r2SCAN+rVV10 gives Rb3CeEr2S6 (C2/m) (remark: 4f levels left out) an energy above the convex hull of 7 meV per atom, a D_calc of 4.66 g/cm3 and a net moment μ_net not counting the erbium 4f electrons of 0.00 μB per formula unit. r2SCAN+rVV10 gives triclinic C6H9IS3 (#2) an energy above the convex hull of 192 meV per atom, a cohesive energy of the solid of 4.06 eV atom⁻¹, a D_calc of 1.98 g/cm3 and a spin-orbit-corrected formation energy per atom of 0.041 eV atom⁻¹.